chalcopyrite zinc germanium nitride was studied in DFT (r2SCAN), where its temperature derivative of thermal pressure in the a direction at 300 K equals 2.5 MPa/K, its thermal pressure coefficient along the b axis at 300 K equals 2.5 MPa/K and its compressive thermal stress along c per unit temperature rise in a fixed cell at 300 K equals 2.2 MPa/K.